Computed values

| formula | functional | remark | Schottky barrier to the conduction band [eV] | Schottky barrier to the valence band [eV] |
|---|---|---|---|---|
| NbN/Si(110) | r2SCAN with HSE06 band edges | this method failed its lab check | 0.33 | 0.79 |